* hexagonal TiCrAs (#189), double counting: fixed, bands: pbesol, kelvin: 600: PBEsol+DMFT at 600 K with a fixed double counting, paramagnetic energy gap from paramagnetic DMFT 0.0 eV, DFT+DMFT mass enhancement factor 2.47, Sommerfeld constant per formula unit calculated within DMFT 16.1 mJ/(mol K²), long-lived local magnetic moment (DMFT) 1.48 Bohr magnetons, DMFT local moment μ_loc (instantaneous) 2.51 Bohr magnetons
* In2V3Mo6S18 (P-1), double counting: fixed, bands: pbesol, kelvin: 600: PBEsol+DMFT at 600 K with a fixed double counting, paramagnetic energy gap from paramagnetic DMFT 0.0 eV, DFT+DMFT mass enhancement factor 1.60, Sommerfeld constant per formula unit calculated within DMFT 29.3 mJ/(mol K²), DMFT long-time local moment along one axis in the paramagnetic state, maximum over sites 0.60 Bohr magnetons, largest DMFT instantaneous on-site magnetic moment (z component) 1.93 Bohr magnetons